Simulation summary

Crystal & Symmetry & System & Theory & Remark & E_form [eV/atom] \\
\hline
BaSrCd2Sb4 & P4/nmm & 2 + 2 superlattice & HSE06 & - & -0.69 \\
Sr2Pd2Ag & C2/c & - & SG4 & - & -0.43 \\
RbScGeBr6 & P312 & - & LDA & doubtful: it includes the strain energy of another functional's geometry & -1.63 \\
SrCuZnGaSe2S2 & P31 & - & r²SCAN & - & -1.11 \\
ScIr7 & Fm-3m & - & r²SCAN & - & -0.39 \\
V2W2CN3 & Pmm2 & - & PET-OMAD-S (machine-learned potential) & - & -0.66 \\
FeRuRh2Ir4 & P4/mmm & - & r²SCAN & - & -0.03 \\
Na6IrO6 & R-3 & - & r²SCAN & - & -1.45 \\